DFT results

Within r²SCAN, orthorhombic La3Ir3Si7 (lanthanum iridium silicide) (space group #38) is found to have a D(EF) with spin-orbit interaction of 0.39 per eV per atom and an E_coh (SOC) of 5.83 eV/atom.
cubic intermetallic TaMn4Al (space group #216) was studied in r²SCAN, where its D(EF) with spin-orbit interaction equals 0.75 per eV per atom and its E_coh (SOC) equals 4.09 eV/atom.
KTl2ReCl8 (space group P2/m) was studied in r2SCAN+rVV10, where its D(EF) with spin-orbit interaction equals 0.18 per eV per atom.
AgSn2SbSe4 (space group P2/m) was studied in r2SCAN+rVV10, where its D(EF) with spin-orbit interaction equals 0.14 per eV per atom.